Simulation summary

Bi4Sb2S9 (space group C2/c, monoclinic) by r2SCAN+rVV10 -> unit cell volume 1663 Å³, number of formula units Z 4, volume per atom 27.72 Å³
YFe2O4 (space group R-3m, rhombohedral) by DFT-r2SCAN -> unit cell volume (hexagonal axes, 21 atoms) 259.6 Å³
MgIr2O6 (space group P42/mnm, tetragonal) by N12 -> unit cell volume 187.2 Å³, number of atoms in the cell 18
GdIr2Ga3 (space group Cmcm, orthorhombic) by PBE+U -> unit cell volume 430.1 Å³, number of formula units Z 4
Pd4Cu2Zn (space group P1, triclinic) by DFT-r2SCAN -> unit cell volume (14 atoms) 194.3 Å³, volume per atom 13.88 Å³
Nb4CN (space group P21/m) by PET-OMAD-S (machine-learned potential) -> unit cell volume (12 atoms) 163.1 Å³, volume per atom 13.59 Å³
Ti6AlSb (space group Amm2, orthorhombic) by DFT-r2SCAN -> unit cell volume (16 atoms) 276.5 Å³
Lu5Mn6Co13 (space group R-3m, rhombohedral) by DFT-PBE -> unit cell volume (hexagonal axes, Z = 3) 996.5 Å³, volume per atom 13.84 Å³